Simulation summary

- crystal of GaSe grown at anion share 0.7 and a temperature of 900 °C, with zinc doping of 10^17.5 per cm³: r2SCAN log10 of the free hole concentration p in cm⁻³ 16.94, acceptor ionization energy 0.149 eV, base-10 logarithm of the equilibrium solubility in cm⁻³ 18.84, chemical-potential supersaturation -0.489 eV
- tetragonal WSi2C3 [No. 119]: LDA V/N 11.1 Å³/atom
- zinc-blende ZnS [F-43m]: PW91 electron effective mass 0.17 m_0 [experimental value: electron mass = 0.34 m_e (zincblende, average mass at zone centre)]
- hexagonal NaBaSb [No. 189], interstitial H: r2SCAN, against HSE06's band edges donor transition level below the conduction band minimum 0.81 eV, acceptor level of interstitial hydrogen above the valence-band maximum 0.56 eV, deepest defect transition level, from the nearer of the VBM and CBM 0.56 eV
- alpha-Sr2VO4 [I4/mmm]: r2SCAN+U formation energy -3.01 eV atom⁻¹
- AlAs: PBEsol shear modulus (VRH average) 39.41 GPa, E_Hill 100.1 GPa, elastic tensor component C11 107.8 GPa, elastic tensor component C12 54.61 GPa, elastic tensor component C44 51.27 GPa, Poisson's ratio from the Hill-averaged bulk and shear moduli 0.270 [experimental value: shear modulus = 44 GPa, Young's modulus = 116 GPa, C11 = 119.3 GPa (zinc blende, 300 K), C12 = 57.5 GPa (zincblende), C44 = 57.2 GPa (zinc blende, 300 K), Poisson's ratio = 0.27]
- cubic Pt4Zn3Ge5 [No. 215]: anisotropic Eliashberg theory in r2SCAN superconducting transition temperature from anisotropic Eliashberg theory with the r2SCAN functional 3.4 K
- antiperovskite Co3ZnN: phonons alone in PBEsol, with the spins held in order, at 300 K intrinsic (phonon-limited) resistivity ρ at room temperature 38.04 micro-ohm cm, phonon-limited electron MFP at room temperature 2.8 nm
- tetragonal WAs2 [No. 139]: PET-OMAD-S (machine-learned potential) lowest Γ-point phonon frequency excluding acoustic modes (imaginary reported as negative) 134.9 1/cm
- orthorhombic GeSb2SeTe3 [No. 44], at p = 1 GPa: r2SCAN longest Se–X distance (X = first-shell neighbor) 2.433 Å, volumetric change -3.155 %
- Tm3ScTe6 [Fdd2]: r2SCAN formation energy -1.59 eV atom⁻¹
- tetragonal Li4SiSe4 [No. 121]: r2SCAN V/N 22.7 Å³/atom